DFT results

- ScCrC₂ (space group P4/nmm, #129): WC unit-cell volume (8 atoms) 81.93 Å³
- WP (space group P-6m2): PBEsol unit-cell volume (Z = 1) 28.59 Å³
- K₂SeBr₃Cl₃ (space group R3̄m, #166): PBE+D3(BJ) unit-cell volume (hexagonal axes, Z = 6) 1572 Å³, volume per atom 29.11 Å³
- NdFe₄C (space group Pnma, #62): PBE unit-cell volume 312.7 Å³, number of atoms in the cell 24
- Hf3Cd2HgGa6 (space group C2/m): PBEsol unit-cell volume (Z = 2) 425.1 Å³
- SrLa2Se2S2 (space group Pnma): HSE06 unit-cell volume (28 atoms) 798.6 Å³
- ZrCdMg2 (space group P4/mmm): PBEsol unit-cell volume 83.25 Å³, number of formula units Z 1
- AlCu (space group Pm3̄m, #221): PBE unit-cell volume (2 atoms) 26.70 Å³
- Tb₅Ni₂Bi (space group I4/mcm, #140): PBE unit-cell volume (32 atoms) 809.3 Å³
- SnP4F2 (space group Pm): r2SCAN unit-cell volume 139.1 Å³, number of formula units Z 1, volume per atom 19.87 Å³
- La₂MgGe₆ (space group C2/m, #12): r2SCAN unit-cell volume 815.8 Å³, number of atoms in the cell 36
- CaAuBi (space group P63/mmc): AM05 unit-cell volume (6 atoms) 159.3 Å³
- BeMg₄S₄Te (space group R3m, #160): HSE06 unit-cell volume (hexagonal axes, Z = 3) 686.6 Å³
- ScAlTeO₆ (space group P3̄1c, #163): r2SCAN unit-cell volume 194.8 Å³, number of atoms in the cell 18
- elpasolite dipotassium sodium hexafluoroaluminate: r2SCAN unit-cell volume 528.0 Å³, number of atoms in the cell 40
- NbPd₂Zn (space group I4/mmm, #139): HSE06 unit-cell volume (Z = 2) 120.7 Å³
- gray arsenic: r2SCAN+D3(BJ) unit-cell volume (hexagonal axes, 6 atoms) 129.8 Å³, volume per atom 21.63 Å³
- Ti2VB6 (space group R-3m): r2SCAN unit-cell volume (hexagonal axes) 222.8 Å³, number of atoms in the cell 27
- RbLiF₂ (space group C2/c, #15): PBEsol unit-cell volume 497.3 Å³, number of formula units Z 8
- TaGa3 (space group I4/mmm): PET-MAD-S 1.6 (machine-learned potential) unit-cell volume 123.6 Å³, number of formula units Z 2
- InSbSi₂Se₆ (space group P3̄1c, #163): r2SCAN+rVV10 unit-cell volume (20 atoms) 513.8 Å³, volume per atom 25.69 Å³
- CoRh₂F₁₁ (space group Iba2, #45): r2SCAN+U+rVV10 unit-cell volume (56 atoms) 683.8 Å³
- Cu4WO5 (space group P4/nmm): r2SCAN+U+rVV10 unit-cell volume 284.6 Å³, number of formula units Z 2
- YScInAlN₄ (space group Pm, #6): PBEsol unit-cell volume 185.7 Å³, number of formula units Z 2, volume per atom 11.61 Å³